compound	space group	system	theory	remark	result
CuMg2GeSe4	I-42m, #121	-	r2SCAN+rVV10	-	EFG tensor eigenvalue Vzz for Se 21.9 ×10²¹ V/m²; asymmetry parameter η of the Se EFG tensor 0.18
SrBiS2F	P4/nmm, #129	point defect V(F), in the growth regime where the defect forms most readily	r2SCAN+rVV10 with HSE06 band edges	By its imaginary polar vibration the perfect crystal would distort at 0 K, and these numbers are for the undistorted form	formation energy in the +1 charge state with the Fermi level at the valence band maximum -0.68 eV; formation energy in the 0 charge state with the Fermi level at the valence band maximum 0.54 eV
amorphous Zn63In37 oxide	-	-	r2SCAN+rVV10	a learned potential made the glass	minimum thermal conductivity κ_min at room temperature from the Cahill model 0.90 W/(m·K); high-temperature limit of the Cahill-Pohl minimum thermal conductivity 1.0 W/(m·K); vL 5.06 km s⁻¹; transverse acoustic velocity 2.44 km s⁻¹
Ag8Mn7PoF48	P1, #1	-	r²SCAN	the magnetic order is undecided	maximum local moment m_max 2.37 Bohr magnetons; μ0M 0.18 T; energy of the lowest non-ferromagnetic order relative to the ferromagnetic state -1 meV per magnetic atom
C4H4N8O2	P21/c	+1.2% uniaxial strain along [001]	r²SCAN	doubtful	electron effective mass 5.79 m_0
Zn2YIn3Ge2N8	C2	-	PBEsol	-	electron effective mass 0.11 m_0
Ta4CuAl3	P3m1, #156	-	EAM (force field)	-	lowest zone-center optical phonon frequency (negative if imaginary) -41.76 cm⁻¹
Ti4Co3Ni	R-3m	-	r2SCAN + spin-orbit coupling	-	total spin magnetisation (μ₀M_spin) 0.13 T
FeV3S6	R-3, #148	-	r²SCAN	-	μ0M 0.068 T; DOS spin polarization at EF 100 %
La2Cu4InGe3	P-4m2, #115	-	r²SCAN	-	density of states at the Fermi level 0.36 per eV per atom
LaY3O6	Ia-3	at 600 K	r²SCAN	-	lattice contribution to the thermal conductivity 3.6 W/(m·K); monoisotopic lattice thermal conductivity 3.6 W/(m·K); κL at 100 nm grain size 2.6 W/(m·K); lattice component of thermal diffusivity 1.5 mm²/s; volumetric heat capacity at constant volume 2.50 MJ/(m³ K); heat-capacity-weighted phonon–phonon linewidth in per cent of frequency 3.9
P63/mmc chromium aluminum carbide (0001) grown on Pnma yttrium scandate (110)	-	-	r2SCAN+rVV10	-	d_min (film–substrate) 1.99 Å; interface dipole Δ 2.65 eV